Computed values

Task: estimate the r2SCAN+rVV10 with HSE06 band edges result for a La₂O₃(110) (Ia3̄)/BP(110) (F4̄3m) heterostructure.
Answer: VBO (La₂O₃ − BP) -1.09 eV and CBO (La₂O₃ − BP) 1.87 eV

Q: What does r2SCAN+rVV10 with HSE06 band edges give for P-6m2 GaSe(0001) on R-3m Bi2Se3(0001)?
A: The VBO (GaSe − Bi₂Se₃) is 0.462 eV and the CBO (GaSe − Bi₂Se₃) is 2.02 eV.

Task: estimate the r2SCAN+rVV10 with HSE06 band edges result for a CaSe(100) (Fm3̄m)/Si(100) (Fd3̄m) heterostructure.
Answer: VBO (CaSe − Si) -1.54 eV and CBO (CaSe − Si) 0.186 eV

Task: estimate the r2SCAN+rVV10 with dielectric-dependent hybrid r2SCAN band edges result for an InAs(110) (F4̄3m)/CuGaTe₂(110) (I4̄2d) heterostructure.
Answer: VBO (InAs − CuGaTe₂) -0.28 eV

Q: What does r2SCAN+rVV10 with HSE06 band edges give for a BeS(110) (F4̄3m)/Te(101̄0) (P3₁21) heterostructure?
A: The VBO (BeS − Te) is -2.00 eV and the CBO (BeS − Te) is 1.67 eV.

Q: What does r2SCAN+rVV10 with HSE06 band edges give for a MnPS₃(001) (C2/m)/Zn₂SnO₄(101) (Imma) [spinel (111)] heterostructure?
A: The VBO (MnPS₃ − Zn₂SnO₄) is -1.24 eV and the CBO (MnPS₃ − Zn₂SnO₄) is -1.07 eV.

Q: What does r2SCAN+rVV10 with HSE06 band edges give for an AgAlS₂(103) (I4̄2d)/CuGaSe₂(103) (I4̄2d) heterostructure (remark: not checked against measurements)?
A: The VBO (AgAlS₂ − CuGaSe₂) is -1.28 eV and the CBO (AgAlS₂ − CuGaSe₂) is 0.55 eV.

Task: estimate the r2SCAN+rVV10 with HSE06 band edges result for a CuAlS₂(101) (I4̄2d)/LaAlO₃(110) (Pm3̄m) heterostructure, fit 2.
Answer: VBO (CuAlS₂ − LaAlO₃) 2.56 eV and CBO (CuAlS₂ − LaAlO₃) 0.824 eV

Q: What does r2SCAN+rVV10 with HSE06 band edges give for a Ba₃As₁₄(011) (P2₁/c)/Sb₂TeSe₂(0001) (R3m) heterostructure?
A: The VBO (Ba₃As₁₄ − Sb₂TeSe₂) is -0.220 eV and the CBO (Ba₃As₁₄ − Sb₂TeSe₂) is 1.03 eV.

Task: estimate the r2SCAN+rVV10 with HSE06 band edges result for a CuGaTe₂(110) (I4̄2d)/As₂Se₃(010) (P2₁/c) heterostructure.
Answer: VBO (CuGaTe₂ − As₂Se₃) 0.95 eV and CBO (CuGaTe₂ − As₂Se₃) 0.19 eV

Task: estimate the r2SCAN+rVV10 with HSE06 band edges result for an AlInAs₂(100) (P4̄m2) [zincblende (110)]/Ge(110) (Fd3̄m) heterostructure (remark: not checked against measurements).
Answer: VBO (AlInAs₂ − Ge) -0.82 eV and CBO (AlInAs₂ − Ge) -0.09 eV

Task: estimate the r2SCAN+rVV10 with HSE06 band edges result for a Se(101̄0) (P3₁21)/FeAs₂(010) (Pnnm) heterostructure.
Answer: VBO (Se − FeAs₂) 0.150 eV and CBO (Se − FeAs₂) 0.401 eV